Simulation summary

* RuFe3Hf4 (P4/mmm): DFT (r2SCAN) density of states at the Fermi level with spin-orbit coupling 0.26 per eV per atom, SOC-corrected cohesive energy 5.82 eV per atom
* MnCeCl6 (C2/m): r2SCAN+U+rVV10 mean Mn spin magnetic moment including the spin polarization it induces 5 μ_B